VNiCu [Imm2] by DFT (PBE) => cell volume V 71.22 Å³, number of formula units Z 2
Ga2O3 [R-3] by DFT (PBEsol) => cell volume V (hexagonal axes) 306.0 Å³, number of atoms in the cell 30, volume per atom 10.20 Å³
Cr8ZrMo7F48 [R-3] by r²SCAN+U => unit-cell volume (hexagonal axes) 2513 Å³, number of atoms in the cell 192
rhombohedral Fe4SiGe3 [R3] by r2SCAN meta-GGA => unit cell volume (hexagonal axes) 296.0 Å³, number of formula units Z 3, volume per atom 12.33 Å³
cubic LiIn [Pm-3m] by DFT (PBEsol) => cell volume V (Z = 1) 37.28 Å³, volume per atom 18.64 Å³
orthorhombic KNb3O8 [Pmmn] by HSE06 hybrid DFT => cell volume V (Z = 2) 373.7 Å³
Ga2AlSb3 [I-4m2] by DFT (PBE) => unit cell volume (Z = 2) 360.2 Å³
tetragonal Cu2CdI4 [I-42m] by HSE06 hybrid DFT => unit-cell volume (Z = 2) 481.4 Å³, volume per atom 34.39 Å³